Formula, Space group, Theory, Remark, Result
trigonal Al2InSb3, P3m1, SevenNet-l3i5 (machine-learned potential), -, unit cell volume (Z = 1) 193.5 Å³
orthorhombic Ba2S4Si, Pnma, r2SCAN+rVV10, -, unit cell volume 725.8 Å³; number of atoms in the cell 28
RhCu2Al6, C2/m, r²SCAN, -, unit cell volume 292.2 Å³; number of formula units Z 2
monoclinic CuNb13O33, C2/m, PET-MAD-S 1.6 (machine-learned potential), -, unit cell volume (Z = 2) 1334 Å³
trigonal F6LiRhSr, P312, HISS, -, unit cell volume (9 atoms) 125.0 Å³; volume per atom 13.88 Å³
tetragonal CoSn2Ti4, I4/mcm, PBE, -, unit cell volume (Z = 4) 524.2 Å³; volume per atom 18.72 Å³
monoclinic HfNb2Se6, C2/m, r2SCAN+rVV10, -, unit cell volume (18 atoms) 416.3 Å³; volume per atom 23.13 Å³
wurtzite InSb, P63mc, r²SCAN, -, unit cell volume 140.9 Å³; number of atoms in the cell 4
orthorhombic BFO3Yb2, Amm2, r²SCAN, -, unit cell volume (Z = 2) 181.6 Å³
tetragonal Ge2HfTaV2, P4mm, LAK, -, unit cell volume (6 atoms) 97.68 Å³
Ti3Mo, Imma, PET-OMAD-S (machine-learned potential), -, unit cell volume 253.3 Å³; number of atoms in the cell 16; volume per atom 15.83 Å³
tetragonal Br4Cs2Mg, I4/mmm, PET-MAD-S 1.6 (machine-learned potential), -, unit cell volume 517.1 Å³; number of formula units Z 2
orthorhombic BiNi6Sb, Cmmm, HSE06, doubtful: it relaxed to a cell whose proportions differ from the given one's by over 8%, unit cell volume 207.3 Å³; number of atoms in the cell 16; volume per atom 12.96 Å³
rhombohedral La6O12W, R-3, r²SCAN, -, "unit cell volume (hexagonal axes, Z = 3) 912.2 Å³"
hexagonal AuI2Rb, P63/mmc, PET-OMAD-S (machine-learned potential), -, unit cell volume (Z = 2) 480.8 Å³; volume per atom 60.10 Å³
monoclinic Cu4SnTe4, P2/m, r2SCAN+rVV10, -, unit cell volume 1766 Å³; number of formula units Z 8; volume per atom 24.53 Å³
trigonal BCr2Hf4N, P-3m1, PBE, -, unit cell volume 126.4 Å³; number of formula units Z 1
monoclinic BiGaIn3, P21/m, r2SCAN+rVV10, -, unit cell volume (Z = 2) 265.5 Å³; volume per atom 26.55 Å³
tetragonal BiBrO2Pb, P4/nmm, r2SCAN+rVV10, -, unit cell volume 411.0 Å³; number of formula units Z 4
rhombohedral Ga2Sc2Zn15, R-3m, r²SCAN, -, unit cell volume (hexagonal axes) 863.0 Å³; number of formula units Z 3; volume per atom 15.14 Å³
Zn4TeSe3, Cm, Stillinger-Weber (force field), -, unit cell volume 507.6 Å³; number of formula units Z 2
cubic AuCa2Pt, Fm-3m, PBEsol, -, unit cell volume 343.7 Å³; number of atoms in the cell 16
orthorhombic Mo6NbTa5, Immm, PET-OMat-S (machine-learned potential), -, unit cell volume (Z = 2) 404.7 Å³
monoclinic In4LiMgSr6, C2/m, MACE-MPA-0 (machine-learned potential), -, unit cell volume (24 atoms) 834.3 Å³; volume per atom 34.76 Å³